{"formula": "In0.4375Ga0.5625As/InAs0.5P0.5 heterojunction on InP(001)", "xc": "HSE06 with spin–orbit coupling", "electron barrier from the first layer into the second [eV]": 0.0654, "hole barrier from the first layer into the second [eV]": 0.142, "calculated first layer's gap [eV]": 0.627, "calculated second layer's gap [eV]": 0.834}
{"formula": "ErCu4Zn", "sg": "F-43m", "xc": "PBEsol", "formation energy [eV/atom]": -0.22}
{"formula": "galena (PbS)", "sg": "Fm-3m, #225", "case": "S_Pb, under the most favorable growth conditions for the defect", "xc": "r2SCAN+rVV10 with HSE06 band edges", "remark": "further charges may be stable", "formation energy with Fermi level in mid gap [eV]": 1.36}
{"formula": "Ag2 La1 Zn10", "sg": "Fmmm, #69", "xc": "r²SCAN", "mean Bader basin volume (La) [Å³]": 22.4, "mean Bader basin volume (Ag) [Å³]": 18.1, "mean Bader basin volume (Zn) [Å³]": 15.6}
{"formula": "C13H21BrMgO", "sg": "P-1, #2", "xc": "r2SCAN+rVV10", "nearest neighbours (H–C) [Å]": 1.09, "nearest neighbours (C–C) [Å]": 1.39, "nearest neighbours (C–O) [Å]": 1.45, "nearest neighbours (Mg–O) [Å]": 2.03, "nearest neighbours (Mg–Br) [Å]": 2.55}
{"formula": "Fe2CrSe4", "sg": "P-1", "xc": "r²SCAN", "energy above hull [meV/atom]": 90, "cohesive energy [eV/atom]": 3.76, "density [g/cm³]": 5.78}
{"formula": "SrLa2Se4", "sg": "Pnma", "xc": "r2SCAN+rVV10", "electron mass (along b) [m_e]": 0.62, "electron mass (along c) [m_e]": 0.67, "electron mass (along a) [m_e]": 0.79}
{"formula": "α-Al2O3", "case": "Si_Al, under the most favorable growth conditions for the defect", "xc": "r2SCAN with HSE06 band edges", "formation energy with Fermi level at valence band top (charge +1) [eV]": -3.33, "formation energy with Fermi level at valence band top (charge -1) [eV]": 11.39}